Computed values

| Formula | Symmetry | Method | Result |
|---|---|---|---|
| TaNiSi | F-43m | PET-OMat-S (machine-learned potential) | volume of the unit cell 181.0 Å³; number of atoms in the cell 12; volume per atom 15.09 Å³ |
| La2Hf2O7 | C2/m | CHGNet 0.3.0 (machine-learned potential) | volume of the unit cell (Z = 2) 402.5 Å³; volume per atom 18.30 Å³ |
| PrH2 | Fm-3m | PET-OMat (a learned potential that was trained on PBE), at its own relaxed structure and not DFT's | volume of the unit cell 171.0 Å³; number of atoms in the cell 12 |
| Y2RhPd | I4/mmm | PBEsol | volume of the unit cell 160.3 Å³; number of atoms in the cell 8; volume per atom 20.04 Å³ |